Compound & Space group & Method & Density [g/cm³] \\
\hline
Al$_9$Mg$_5$ & No. 166 & r2SCAN & 2.27 \\